GGA-PBEsol predicts that the (30-1) surface of Hf2Zr2N5H (C2) has a specific surface energy of 1.41 J/m2.
HSE gives the (010) surface of Ag2SiTe3 (Cmc21) (3.8 Å film) a specific surface energy of 0.17 J/m2.
r²SCAN predicts that a (110) slab of thallium tetrachlorogallate (Pnma) (remark: perhaps lowered by a distortion) has a specific surface energy of 0.10 J/m2.
r²SCAN gives the (111) surface of In2Ti2O7 (C2/m) a specific surface energy of 1.07 J/m2.
r²SCAN predicts that a (11-20) slab of YAu8Sc7S16 (R-3m) has a specific surface energy of 0.59 J/m2.
r2SCAN+rVV10 gives the (111) surface of Ag3Sn3Ge2P6 (I-43m) (remark: may be polar) a specific surface energy of 0.92 J/m2.
r²SCAN predicts that a (100) slab of Fe2CoGe (F-43m) (top layer a half-occupied layer of FeGe, then FeCo) has a specific surface energy of 2.14 J/m2.
r2SCAN+rVV10 predicts that a (100) slab of Hg2CdSeS2 (Cmc2_1) has a specific surface energy of 0.29 J/m2.
r²SCAN gives a (01-12) slab of Ca2MnAl3 (R-3m) a specific surface energy of 1.14 J/m2.
r2SCAN+rVV10 predicts that a (30-2) slab of antimony oxysulfide (P-1) has a specific surface energy of 0.30 J/m2.
r²SCAN predicts that a (100) slab of LaRhGeO (P4/nmm) (10.3 Å film) has a specific surface energy of 1.36 J/m2.
MACE-MPA-0 (machine-learned potential) gives a (10-10) slab of GdPt2In (P6_3/mmc) (7.9 Å film) a specific surface energy of 1.48 J/m2.
r²SCAN gives a (103) slab of alpha-zinc diphosphide (top layer P, then Zn) a specific surface energy of 0.88 J/m2.
r²SCAN predicts that a (111) slab of Fe3Al2B2 (Cmmm) has a specific surface energy of 1.91 J/m2.
HSE predicts that a (001) slab of TiNb2Ge6 (C222) (20.3 Å film) (remark: doubtful: it includes the strain energy of another functional's geometry) has a specific surface energy of 2.13 J/m2.
r²SCAN gives a (101) slab of tricopper silicide (I4/mmm) (top layer a half-occupied layer of Si, then Cu) a specific surface energy of 1.53 J/m2.
r2SCAN+rVV10 predicts that a (11-20) slab of MgPbS2 (R-3m) (9.7 Å film) has a specific surface energy of 0.77 J/m2.
r2SCAN+rVV10 gives a (100) slab of zirconium dibromide (P-1) a specific surface energy of 0.17 J/m2.
r²SCAN gives a (103) slab of rorisite (calcium fluorochloride) (top layer CaCl, then F) a specific surface energy of 0.47 J/m2.
r²SCAN gives a (100) slab of Ga3AlBAs5 (Imm2) (3.8 Å film) a specific surface energy of 0.58 J/m2.
r²SCAN gives a (112) slab of Zn2SeS (P-4m2) a specific surface energy of 0.47 J/m2.
r2SCAN+rVV10 gives a (20-3) slab of Sb4As2Se3 (C2/m) a specific surface energy of 0.29 J/m2.
r²SCAN gives a (331) slab of RuPt7 (Fm-3m) a specific surface energy of 2.00 J/m2.
r²SCAN predicts that a (11-3) slab of Zr2Ta3Ge4 (P2_1/c) has a specific surface energy of 1.94 J/m2.
r²SCAN predicts that a (100) slab of AgAlSi3O8 (P-1) has a specific surface energy of 1.02 J/m2.
r²SCAN predicts that a (211) slab of TaCu3Po4 (P-43m) has a specific surface energy of 0.42 J/m2.
r²SCAN gives a (111) slab of GdPd2Ag (P4/mmm) a specific surface energy of 1.07 J/m2.
r2SCAN+rVV10 gives a (010) slab of phosphorus oxybromide (Pnma) a specific surface energy of 0.11 J/m2.
GGA-PBEsol predicts that a (110) slab of MnCo2Ga8 (Cmmm) (12.8 Å film) has a specific surface energy of 1.39 J/m2.
GGA-PBEsol gives the (0001) surface of UPt3 (P63/mmc) (7.4 Å film) a specific surface energy of 1.50 J/m2.
r²SCAN gives a (001) slab of OsIrGeP3 (Pm) a specific surface energy of 1.83 J/m2.
HSE12s+SOC gives a (110) slab of Ta4WMo (P4/mmm) (4.5 Å film) (remark: doubtful: it includes the strain energy of another functional's geometry) a specific surface energy of 2.97 J/m2.